Calculated properties

| compound | symmetry | method | result |
|---|---|---|---|
| GeRuSe4 | Cmmm, No. 65 | DFT (PBE) | cell volume V 270.9 Å³; number of atoms in the cell 12 |
| Zr5Os4Ag | P4/mmm, No. 123 | r2SCAN meta-GGA | volume of the unit cell 180.8 Å³; number of atoms in the cell 10 |
| SnGe2C | R3m, No. 160 | DFT (PBEsol) | unit cell volume (hexagonal axes, 12 atoms) 230.9 Å³ |
| C13H9Cu2IN4 | P21/m | r²SCAN+rVV10 | unit cell volume 616.5 Å³; number of formula units Z 2 |
| Sc3Ir4Al8 | Fm-3m, No. 225 | r2SCAN meta-GGA | unit cell volume (120 atoms) 1882 Å³ |
| WAs2 | Cmc21, No. 36 | PET-OMat-S (machine-learned potential) | unit cell volume (12 atoms) 209.1 Å³ |
| La5Ti4OsO18 | R3 | r²SCAN+U | volume of the conventional unit cell (hexagonal axes, 84 atoms) 1051 Å³ |
| NbTi | Pm-3m, No. 221 | DFT (PBE) | volume of the unit cell 35.16 Å³; number of formula units Z 1 |